DFT results

r²SCAN+D3(BJ)-ATM run on 2H-WSe2 (P63/mmc) finished: unit cell volume (6 atoms) = 124.9 Å³, volume per atom = 20.82 Å³
DFT-PBEsol run on Li₄CuSi (P4/mmm) finished: unit cell volume = 109.5 Å³, number of atoms in the cell = 6
PET-OMAD-S+D3(BJ) (machine-learned potential) run on Ga5Al2SbAs6 (R3m) finished: unit cell volume (hexagonal axes) = 958.0 Å³, number of formula units Z = 3, volume per atom = 22.81 Å³
DFT-PBEsol run on MgMo₅S₈ (F4̄3m) finished: unit cell volume (Z = 4) = 1013 Å³, volume per atom = 18.10 Å³
PET-OMat-S (machine-learned potential) run on SrPbZn₂Cl₈ (I4̄) finished: unit cell volume (Z = 2) = 631.7 Å³
PET-MAD-S 1.6 (machine-learned potential) run on Lu4CSeS (Imma) finished: unit cell volume = 609.0 Å³, number of atoms in the cell = 28, volume per atom = 21.75 Å³
DFT-PBEsol run on Ti3PtSi4 (Pm) finished: unit cell volume = 115.8 Å³, number of atoms in the cell = 8
SevenNet-l3i5 (machine-learned potential) run on LaInScAlO₆ (I4̄) finished: unit cell volume = 235.4 Å³, number of atoms in the cell = 20, volume per atom = 11.77 Å³
DFT-PBE run on yttrium niobate (P4̄m2) finished: unit cell volume (6 atoms) = 70.41 Å³
HSEsol run on CdBeZnHgTe₄ (I4̄) finished: unit cell volume = 462.9 Å³, number of atoms in the cell = 16
DFT-r2SCAN run on MgHfPt₂ (Fm3̄m) finished: unit cell volume (Z = 4) = 270.7 Å³, volume per atom = 16.92 Å³
DFT-HSE06 run on TaW4 (R-3m) finished: unit cell volume (hexagonal axes) = 242.4 Å³, number of atoms in the cell = 15